Calculated properties

| Formula | Space group | System | Functional | Result |
|---|---|---|---|---|
| Mo4N2H | #160 | - | PBEsol | net moment 0.00 μB/atom |
| Sn2TeSe6 | #12 | free-standing 2D crystal, 1L nanosheet | TASK | surface ionization energy 5.73 eV |
| Lu2BaTe4 | #62 | - | r2SCAN | r2SCAN gap without the coupling 1.02 eV |
| Pu2RbF7 | #65 | - | r2SCAN | mean electron mass 15.00 m_e |
| AlInMnF6 | #149 | - | r2SCAN+U | mean Bader charge (Mn) 1.65 e; mean Bader charge (In) 0.98 e; mean Bader charge (Al) 2.63 e; mean Bader charge (F) -0.88 e |
| bilayer with GaSe on top of MoSi2N4 | - | - | HSE06 with r2SCAN's spin-orbit shift | calculated lower sheet's gap 2.40 eV; calculated upper sheet's gap 2.98 eV |
| zinc-blende GaP | - | - | HSE06 | complexity factor of the electrons in HSE06 8; electron mass in HSE06, in the lightest direction 0.35 mₑ; electron mass in HSE06, in the heaviest direction 0.35 mₑ; least vertical distance from the electrons' band to the next, near its edge, in HSE06 0.29 eV; assured complexity factor of the electrons in HSE06 8; assured density-of-states mass of the electrons in HSE06 1.40 mₑ |
| AuSbO4 | #9 | 300 K | r2SCAN | lattice thermal conductivity within one 100 nm grain (a) 5.1 W/(m K); lattice thermal conductivity within one 100 nm grain (b) 4.2 W/(m K); lattice thermal conductivity within one 100 nm grain (c) 8.4 W/(m K) |
| BaYMn2O5 | P4/mmm | - | r2SCAN+U | field gradient Vzz (Ba) 11.2 ×10²¹ V/m²; field gradient's asymmetry (Ba) 0.00; quadrupole coupling size (Ba) 63.8 MHz; highest NQR line (Ba) 31.9 MHz; field gradient Vzz (Y) -0.08 ×10²¹ V/m²; field gradient's asymmetry (Y) 0.00 |
| BaCaSi | Pnma | (100) surface, 16.9 Å film | HISS+SOC | calculated band gap 0.21 eV |
| Y6Co2Ga | Immm | (011) surface, ending in half a plane of Ga over Y | r2SCAN | work function 3.19 eV |
| K2GeOS2 | #12 | - | r2SCAN+rVV10 | hole mass (at 4° from the normal to the ab plane) 1.9 m_e; hole mass (along b) 2.4 m_e; hole mass (at 4° from a) 14 m_e |
| beta-AuSe | #12 | - | r2SCAN+rVV10 | mean Bader basin volume (Au) 23.7 Å³; mean Bader basin volume (Se) 23.2 Å³ |
| CuTlO | #119 | - | HSE06 | calculated least direct gap 1.69 eV; calculated band gap with spin-orbit coupling 1.30 eV; calculated least direct gap with spin-orbit coupling 1.58 eV |
| GaPOSe3 | #1 | - | r2SCAN | electron mass (at 19° from the normal to the bc plane) 0.58 m_e; electron mass (at 17° from c) 1.1 m_e; electron mass (at 23° from [011]) 2.6 m_e |
| Sn2GePb5 | #160 | - | PBEsol | lowest optical phonon at the zone centre (negative if imaginary) 14.80 cm⁻¹ |